Simulation summary

At the GGA-PBEsol level, Ir3NiSi2 (space group Fmmm, no. 69) shows a unit cell volume (48 atoms) of 678.7 Å³. According to GGA-PBE, ordered RuGe0.75Si0.25 (space group R3, no. 146) has a unit cell volume (hexagonal axes, 24 atoms) of 347.1 Å³ and a volume per atom of 14.46 Å³. According to GGA-PBE, TiCoNiAl (space group P4mm) has a unit cell volume of 51.09 Å³, a number of formula units Z of 1 and a volume per atom of 12.77 Å³. According to GGA-PBEsol, V2Al (space group I4/mmm) has a unit cell volume of 82.91 Å³ and a number of atoms in the cell of 6. According to MACE-MPA-0 (machine-learned potential), SrPt2SiAl (space group I-4m2, no. 119) has a unit cell volume (10 atoms) of 196.4 Å³. According to GGA-PBEsol, CuAgB2H8 (space group P3m1) has a unit cell volume of 107.2 Å³ and a number of formula units Z of 1. At the r2SCAN+rVV10 level, Y4N2Te3 (space group C2/m, no. 12) shows a unit cell volume of 468.2 Å³, a number of atoms in the cell of 18 and a volume per atom of 26.01 Å³. According to r²SCAN, HfMoN2 (space group P6_3/mmc, no. 194) has a unit cell volume (Z = 2) of 87.04 Å³.